Computed values

YPd2B2C (space group I4/mmm) by r²SCAN -> net magnetic moment 0.0 μB/atom
Gd3Fe4CmO12 (space group #6) by r²SCAN+U -> formation energy -2.8 eV/atom
niobium dioxide (NbO2) (space group #12), calculated at 300 K by r²SCAN -> median free path (heat carriers) 53 nm, median speed (heat carriers) 3.0 km/s, median lifetime (heat carriers) 13 ps
Hf3NbC4 (space group #166) by r²SCAN -> volume 12 Å³/atom
melt-quenched amorphous titanium lead oxide (Ti0.6Pb0.4O1.6) by r²SCAN+rVV10 (remark: a learned potential made the glass) -> electronic dielectric constant 5.01, static dielectric constant 28.5
Zr2O (space group P312) by r²SCAN+rVV10 -> density 6.91 g/cm³, energy above competing phases 29 meV/atom, cohesive energy 6.94 eV/atom, states at Fermi level 0.39 per eV per atom
La3ReO6Cl3 (space group #176) by HSE -> computed least direct gap 2.47 eV
La2Co3ZnGe4 (space group P-4m2) by r²SCAN -> volume 18 Å³/atom
UFeH6 (space group #12) by r²SCAN shifted to the HSE06 gap -> refractive index at 589 nm (at 53° from a) 2.96, refractive index at 589 nm (along b) 3.01, refractive index at 589 nm (at 36° from c) 3.13
TlNpO4 (space group C2/c) by r²SCAN -> electron density of states mass 39 m_e, effective density of conduction states at 300 K 6.1e+21 per cm³, distance to the next conduction band 0.00 eV, hole mass 2.9 m_e, hole density of states mass 4.7 m_e, effective density of valence states at 300 K 2.5e+20 per cm³
Ni2Al3 (space group #139) by r²SCAN -> volume 12 Å³/atom
LaCu9Sn4 (space group #140) by r²SCAN -> computed band gap with spin-orbit coupling 0.00 eV
tetragonal AlInP2(100) [zincblende (110)]/tetragonal ZnGeAs2(110) heterostructure by r²SCAN+rVV10 with dielectric-dependent hybrid r²SCAN band edges (remark: not checked against measurements) -> valence offset (film less substrate) -0.82 eV, conduction offset (film less substrate) 0.58 eV
strontium thiocyanate (Sr(SCN)2) (space group #15), S interstitial (S(i)) by HSE -> transition level above valence band (-1/-2) 3.52 eV, transition level below conduction band (-1/-2) 1.49 eV
akimotoite (MgSiO3) (space group R-3) by r²SCAN -> shear modulus 134 GPa, Young's modulus 333 GPa; vs experiment: shear modulus = 132 GPa (akimotoite); MgSiO3 (phase not stated): Young's modulus = 90 GPa (ceramic)
MgNi2SbO6 (space group #146) by r²SCAN+U -> field gradient Vzz (Mg) 0.56 ×10²¹ V/m², field gradient's asymmetry (Mg) 0.00, quadrupole coupling size (Mg) 2.67 MHz, highest NQR line (Mg) 0.802 MHz, field gradient Vzz (Sb) 2.11 ×10²¹ V/m², field gradient's asymmetry (Sb) 0.00